DFT results

- hexagonal MoTe2(0001) on top of cubic LiCl(100): r2SCAN+rVV10 with HSE06 band edges valence offset (film less substrate) 2.69 eV, conduction offset (film less substrate) -4.00 eV
- orthorhombic LaCrO3(100) on top of rhombohedral ZnSnO3(11-20): r2SCAN+rVV10 with HSE06 band edges valence offset (film less substrate) 0.74 eV, conduction offset (film less substrate) 2.00 eV
- tetragonal InGaP2(001) [zincblende (100)] on top of orthorhombic Bi2O2S(110): r2SCAN+rVV10 with HSE06 band edges valence offset (film less substrate) 0.78 eV
- orthorhombic Zn2PN3(100) on top of orthorhombic OsAs2(010): r2SCAN+rVV10 with HSE06 band edges valence offset (film less substrate) -1.05 eV, conduction offset (film less substrate) 1.91 eV
- F-43m SiGe(110) on F-43m TbNiSb(110): r2SCAN+rVV10 with HSE06 band edges (remark: 4f levels left out) valence offset (film less substrate) 0.09 eV, conduction offset (film less substrate) 0.65 eV
- cubic KHgF3(100) on top of cubic NaI(100): r2SCAN+rVV10 with HSE06 band edges valence offset (film less substrate) -1.33 eV, conduction offset (film less substrate) -3.63 eV
- rhombohedral Zn2SiO4(21-31) on top of SiO2(101) [I-42d]: r2SCAN+rVV10 with HSE06 band edges valence offset (film less substrate) 1.30 eV, conduction offset (film less substrate) -1.67 eV
- Fm-3m Cs2PbCl6(110) on Fm-3m PbSe(110): r2SCAN+rVV10 with HSE06 band edges valence offset (film less substrate) -2.63 eV, conduction offset (film less substrate) -0.514 eV
- cubic AlAs(110) on top of cubic Li2S(110): r2SCAN+rVV10 with HSE06 band edges valence offset (film less substrate) 2.04 eV, conduction offset (film less substrate) -0.303 eV
- TiO2(101) [I41/amd] on top of cubic ZnTe(110): r2SCAN+rVV10 with HSE06 band edges valence offset (film less substrate) -3.08 eV, conduction offset (film less substrate) -1.52 eV
- P-3m1 MgBr2(0001) on P-3m1 Mg3Sb2(0001): r2SCAN+rVV10 with HSE06 band edges valence offset (film less substrate) -4.62 eV, conduction offset (film less substrate) 0.318 eV
- Fm-3m NdN(100) on I4/mmm Ba2SnO4(001): r2SCAN+rVV10 with HSE06 band edges (remark: 4f levels left out) valence offset (film less substrate) 2.43 eV, conduction offset (film less substrate) -1.50 eV